Simulation summary

At the r²SCAN+rVV10 level, Ba8As5 [#12] shows a conventional cell volume of 1208 Å³, a number of atoms in the cell of 26 and a volume per atom of 46.47 Å³.
According to r2SCAN, Pd4P [#88] has a unit cell volume (Z = 4) of 296.3 Å³ and a volume per atom of 14.82 Å³.
At the rVV10 level, CdBiO2Cl [#11] shows a unit-cell volume (10 atoms) of 196.0 Å³.
According to PBEsol, Mn2CuAgAs2 [#25] has a unit cell volume (6 atoms) of 89.35 Å³.
According to PBEsol, AgNCO [#160] has a unit-cell volume (hexagonal axes, Z = 3) of 174.9 Å³.
According to SevenNet-l3i5 (machine-learned potential), Al2NbTi5C4 [#156] has a unit cell volume (Z = 1) of 155.2 Å³.
At the vdW-DF2 level, CsLiSO4 [Pnma] shows a conventional cell volume (Z = 4) of 473.5 Å³.
According to PBE, lanthanum oxyselenide [#139] has a unit cell volume of 209.1 Å³, a number of atoms in the cell of 10 and a volume per atom of 20.91 Å³.